Simulation summary

Formula & Space group & Method & Result \\
\hline
PtCo$_6$Ir & #187 & DFT-PBEsol & volume of the unit cell (Z = 1) 91.96 Å³ \\
PdNi$_2$PtGe$_2$Si$_2$ & #6 & PET-OMat-S (machine-learned potential) & volume of the conventional unit cell (8 atoms) 115.7 Å³ \\
MoTa$_5$ & #164 & DFT-HSE06 & unit cell volume (6 atoms) 105.7 Å³ \\
Ga$_3$LaBaO$_7$ & #35 & DFT-r2SCAN & conventional cell volume 722.9 Å³; number of formula units Z 4 \\
Al$_3$AgTi$_2$ & #65 & DFT-HSE06 & unit cell volume 192.7 Å³; number of formula units Z 2; volume per atom 16.05 Å³ \\
Zn$_2$Ge$_2$PAs$_3$ & #42 & DFT-r2SCAN & cell volume (32 atoms) 698.4 Å³ \\
ordered CuTe$_{0.2}$S$_{0.8}$ & #164 & r²SCAN+rVV10 & unit cell volume 1443 Å³; number of atoms in the cell 80 \\
CdHg3Te4 & Pmn21 & DFT-PBEsol & conventional cell volume 552.7 Å³; number of formula units Z 2 \\
Zn$_3$STe$_2$ & #186 & DFT-r2SCAN & unit cell volume 306.1 Å³; number of atoms in the cell 12 \\
vacancy-ordered double perovskite Rb2SnCl6 & Fm-3m & DFT-r2SCAN & conventional cell volume 1046 Å³; number of atoms in the cell 36; volume per atom 29.06 Å³ \\
Nb$_2$C & #60 & DFT-PBE & unit cell volume (12 atoms) 168.8 Å³ \\
CuYBaS$_3$ & #63 & MACE-MPA-0 (machine-learned potential) & volume of the unit cell 561.5 Å³; number of formula units Z 4; volume per atom 23.39 Å³ \\
TiO$_2$(B) & - & GFN1-xTB (tight binding) & volume of the conventional unit cell (24 atoms) 253.8 Å³ \\
orthorhombic tridymite (SiO$_2$) & #20 & PET-OMat-S (machine-learned potential) & unit cell volume (Z = 8) 374.9 Å³ \\
Pd$_3$AsS$_5$ & #19 & DFT-r2SCAN & volume of the conventional unit cell (36 atoms) 663.8 Å³; volume per atom 18.44 Å³ \\
zinc-blende HgSe & F-43m & revPBE & unit cell volume (8 atoms) 253.4 Å³ \\